DFT results

DFT (r2SCAN) predicts that Ca3MgPd2 [#71] has an elastic constant C44 of 22.1 GPa, an elastic constant C55 of 20.5 GPa and an elastic constant C66 of 28.3 GPa. DFT (r2SCAN) predicts that SrCa2YRh [P4/mmm] has an elastic constant C11 of 56.6 GPa, an elastic constant C12 of 16.1 GPa, an elastic constant C13 of 21.2 GPa, an elastic constant C33 of 84.1 GPa, an elastic constant C44 of 17.6 GPa and an elastic constant C66 of 11.6 GPa. DFT (r2SCAN) predicts that Al4NiPtSr2 [#38] has an elastic constant C11 of 126 GPa, an elastic constant C12 of 48.5 GPa, an elastic constant C13 of 35.9 GPa, an elastic constant C22 of 149 GPa, an elastic constant C23 of 27.9 GPa and an elastic constant C33 of 83.7 GPa. DFT (r2SCAN) gives BaIrIn2 [Cmcm] an elastic constant C11 of 99.2 GPa, an elastic constant C12 of 28.6 GPa, an elastic constant C13 of 73.5 GPa, an elastic constant C22 of 52.8 GPa, an elastic constant C23 of 30.1 GPa and an elastic constant C33 of 97.5 GPa. DFT (r2SCAN) gives Al3Zn7 [#12] an elastic constant C44 of 6.9 GPa, an elastic constant C55 of 50.9 GPa, an elastic constant C66 of 6.1 GPa, an elastic constant C15 of -18.0 GPa, an elastic constant C25 of 1.0 GPa and an elastic constant C35 of 18.2 GPa. r2SCAN+rVV10 and r2SCAN predicts that HgMg2Te3 [#9] has an elastic constant C11 of 60.5 GPa, an elastic constant C12 of 30.9 GPa, an elastic constant C13 of 27.6 GPa, an elastic constant C22 of 60.7 GPa, an elastic constant C23 of 27.7 GPa and an elastic constant C33 of 65.3 GPa. DFT (r2SCAN) gives Sr3Gd4O9 [R3] an elastic constant C11 of 187 GPa, an elastic constant C12 of 93.4 GPa, an elastic constant C13 of 62.1 GPa, an elastic constant C33 of 210 GPa, an elastic constant C44 of 33.7 GPa and an elastic constant C14 of 1.8 GPa. DFT (r2SCAN) gives Ca3PdGa3Si2 [P-62m] an elastic constant C11 of 118 GPa, an elastic constant C12 of 39.9 GPa, an elastic constant C13 of 44.3 GPa, an elastic constant C33 of 145 GPa and an elastic constant C44 of 63.6 GPa. DFT (r2SCAN) predicts that AlCuSTe [#24] has an elastic constant C11 of 95.9 GPa, an elastic constant C12 of 53.9 GPa, an elastic constant C13 of 55.2 GPa, an elastic constant C22 of 88.8 GPa, an elastic constant C23 of 55.0 GPa and an elastic constant C33 of 95.1 GPa. r2SCAN+rVV10 gives C26H48Cl2P2Pd [#1] an elastic constant C45 of 0.8 GPa, an elastic constant C46 of 0.6 GPa and an elastic constant C56 of -1.0 GPa. r2SCAN+U predicts that FeO6Se2 [#14] has an elastic constant C11 of 100 GPa, an elastic constant C12 of 20.7 GPa, an elastic constant C13 of 20.3 GPa, an elastic constant C22 of 25.9 GPa, an elastic constant C23 of 20.7 GPa and an elastic constant C33 of 37.4 GPa. DFT (r2SCAN) predicts that Ba16Nb5N19 [P-1] has an elastic constant C11 of 93.8 GPa, an elastic constant C12 of 47.8 GPa, an elastic constant C13 of 46.2 GPa, an elastic constant C22 of 85.1 GPa, an elastic constant C23 of 48.4 GPa and an elastic constant C33 of 86.6 GPa. DFT (r2SCAN) predicts that B2CoLaRu2 [#65] has an elastic constant C11 of 372 GPa, an elastic constant C12 of 141 GPa, an elastic constant C13 of 110 GPa, an elastic constant C22 of 349 GPa, an elastic constant C23 of 141 GPa and an elastic constant C33 of 340 GPa. r2SCAN+U predicts that O6TiV2 [#8] has an elastic constant C46 of -13.4 GPa. DFT (r2SCAN) gives BaGe3Zn [#107] an elastic constant C11 of 87.5 GPa, an elastic constant C12 of 64.0 GPa, an elastic constant C13 of 28.4 GPa, an elastic constant C33 of 105 GPa, an elastic constant C44 of 39.6 GPa and an elastic constant C66 of 24.6 GPa. DFT (r2SCAN) gives Ir6MnSc5 [#71] an elastic constant C44 of 95.7 GPa, an elastic constant C55 of 66.3 GPa and an elastic constant C66 of 95.1 GPa. DFT (r2SCAN) predicts that MoNbTaV [#44] has an elastic constant C11 of 291 GPa, an elastic constant C12 of 144 GPa, an elastic constant C13 of 123 GPa, an elastic constant C22 of 258 GPa, an elastic constant C23 of 178 GPa and an elastic constant C33 of 280 GPa. r2SCAN+U gives MnO4Sr [#14] an elastic constant C11 of 133 GPa, an elastic constant C12 of 30.9 GPa, an elastic constant C13 of 33.0 GPa, an elastic constant C22 of 119 GPa, an elastic constant C23 of 36.0 GPa and an elastic constant C33 of 100 GPa. DFT (r2SCAN) gives As3PSe2Y6 [#12] an elastic constant C46 of -9.5 GPa. r2SCAN+rVV10 predicts that C11H11BF2O3S [#2] has an elastic constant C24 of 0.1 GPa, an elastic constant C25 of -1.6 GPa, an elastic constant C26 of 0.1 GPa, an elastic constant C34 of -3.4 GPa, an elastic constant C35 of 10.4 GPa and an elastic constant C36 of -3.3 GPa. DFT (r2SCAN) gives RhY2Zn3 [#8] an elastic constant C46 of 13.7 GPa. r2SCAN+U gives PdVF6 [P-1] an elastic constant C44 of 35.8 GPa, an elastic constant C55 of 44.5 GPa, an elastic constant C66 of 28.6 GPa, an elastic constant C14 of 16.1 GPa, an elastic constant C15 of -12.0 GPa and an elastic constant C16 of -0.7 GPa. DFT (r2SCAN) predicts that γ-NOTa has an elastic constant C46 of -9.1 GPa. r2SCAN+U gives AgFeO7P2 [#14] an elastic constant C11 of 182 GPa, an elastic constant C12 of 67.7 GPa, an elastic constant C13 of 74.6 GPa, an elastic constant C22 of 110 GPa, an elastic constant C23 of 67.4 GPa and an elastic constant C33 of 163 GPa.